First-principles data

compound  space group  system  theory  remark  result
rhombohedral KLaS2  R-3m, rhombohedral  La self-interstitial  r²SCAN+rVV10 with HSE06 band edges  further charges may be stable  number of unpaired electrons (q = +3) 0.00; number of unpaired electrons (q = +2) 1; number of unpaired electrons (q = -1) 0.00
orthorhombic TaW3  Immm, orthorhombic  (010) face, 9.0 Å thin film  rMS-RPBEl  -  work function φ 4.56 eV
filled skutterudite NpFe4P12  -  -  r2SCAN meta-GGA  -  Np 6d orbital occupancy per atom 2.7; band center ε_6d − E_VBM of occupied Np states -5.46 eV; Np 5f orbital occupancy per atom 4.2; band center ε_5f − E_VBM of occupied Np states -1.29 eV; Fe 3d orbital occupancy per atom 7.1; band center ε_3d − E_VBM of occupied Fe states -1.92 eV
Li2MnO2  P-3m1  -  r²SCAN+U  -  avg. spin mag. moment per Mn (own + induced) 5 μ_B
CsLaCdSe3  Cmcm  -  G0W0 from r²SCAN (with r²SCAN's spin-orbit coupling added)  -  theoretical minimum direct band gap (G0W0+SOC) 3.36 eV; theoretical G0W0+SOC direct–fundamental gap difference 0.00 eV
CrNbN  P4/nmm  -  r2SCAN meta-GGA  -  Vzz at the Cr nucleus -1.67 ×10²¹ V/m²; η of the EFG at Cr 0.00; modulus of the chromium nuclear quadrupole coupling e²Qq/h 6.06 MHz; max. NQR freq. (Cr) 3.03 MHz; Vzz at the Nb nucleus 5.61 ×10²¹ V/m²; η of the EFG at Nb 0.00
monoclinic Ca2PtSnO6  P21/c, monoclinic  -  r2SCAN meta-GGA  -  VB1–VB2 splitting 0.00 eV
orthorhombic Co5B16  Pmma, orthorhombic  at a temperature of 300 K  r2SCAN meta-GGA  -  cubic-to-harmonic force ratio in percent at classical thermal displacements 15; percent of heat-carrying phonon scattering due to four-phonon processes 3; percentage contribution of tunneling to thermal conductivity 3